Simulation summary

Crystal  Space group  Functional  Result
Lu2Cr3O12  Fddd  r2SCANh  unit cell volume (136 atoms) 1806 Å³
Hf4Ta4Mn3Ru5  P-43m  SevenNet-l3i5 (machine-learned potential)  unit cell volume 257.4 Å³; number of atoms in the cell 16